Calculated properties

* Cu6AlSi (P4/mmm): r2SCAN meta-GGA plasma frequency 7.34 eV, root mean square (RMS) electron velocity on the Fermi surface 9.54 ×10⁵ m/s, product of resistivity and mean free path 9.02 ×10⁻¹⁶ Ω m², min. plasma freq. 6.94 eV, maximum plasma frequency 7.53 eV, ρλ along the most favorable axis 8.59 ×10⁻¹⁶ Ω m²
* CaScTiPt2 (I-4m2), (100) surface, 10.9 Å film: HISS DOS within ~0.2 eV of E<sub>F</sub> 0.627 states/eV per atom
* InLa<sub>2</sub>Zn<sub>2</sub> (#127): r2SCAN meta-GGA μ<sub>0M</sub> 0.033 T, DOS spin polarization at E<sub>F</sub> -12 %
* As<sub>3</sub>Ga<sub>5</sub>S<sub>3</sub> (#25), oxygen replacing arsenic, site 1c at 0.5 0 0.26: HSE06 hybrid DFT (+1/−1) level relative to the valence band maximum 1.04 eV, (+1/−1) level's depth below the conduction band minimum 0.67 eV
* VO<sub>2</sub>F (vanadium dioxyfluoride) (#9): r2SCAN meta-GGA K<sub>0</sub> 32 GPa
* Be<sub>3</sub>Cd<sub>3</sub>S<sub>2</sub>Se<sub>4</sub> (#156): r2SCAN meta-GGA mass density 4.758 g/cm3, average nearest-neighbor distance 2.310 Å, a-axis length 3.886 Å, c 19.86 Å, mean bond length between the Be site and its 4 nearest neighbours 2.298 Å
* La2Pd5Zn5 (Pmmm): r2SCAN meta-GGA volume per atom 18 Å^3/atom
* Ba<sub>2</sub>O<sub>6</sub>TaZn (#225): HSE06 hybrid DFT max abs(m) in O atomic spheres 0.16 Bohr magnetons
* Ru<sub>4</sub>V<sub>5</sub>W (#123): r2SCAN meta-GGA imaginary dielectric function ε<sub>2</sub> (interband only) at 3 eV 31, imaginary dielectric function ε<sub>2</sub> (interband only) at 5 eV 13
* CoMgMn<sub>3</sub>O<sub>8</sub> (#12): r²SCAN+U μ<sub>0M</sub> 0.66 T
* CrTa2O6 (P42/mnm), (100) surface, ending in 3 O over CrTa2: r2SCAN meta-GGA directionally averaged tensile surface stress 0.0 N/m
* AlO<sub>3</sub>Sb (#148): HSE06 hybrid DFT calculated band gap of the monolayer 5.11 eV
* Li<sub>2</sub>S<sub>6</sub>UY<sub>2</sub> (#12): r²SCAN shifted to the HSE06 gap long-wavelength refractive index 2.22, electronic dielectric constant 4.93, RI at 589 nm 2.31, optical birefringence (λ → ∞) 0.143, birefringence at a wavelength of 589 nm 0.171, reciprocal dispersive power 17
* O<sub>12</sub>TeY<sub>6</sub> (#148), (11-20) surface, Y termination above O, from the bulk band edges: HSE06 hybrid DFT surface ionization energy 5.3 eV
* Ag<sub>2</sub>LaSn<sub>2</sub> (#129): r2SCAN meta-GGA ρλ product along the least favorable axis 27.5 ×10⁻¹⁶ Ω m²
* Ba<sub>2</sub>CuMg<sub>2</sub>P<sub>3</sub> (#194): r2SCAN meta-GGA calculated direct gap E<sub>g</sub>^dir 1.23 eV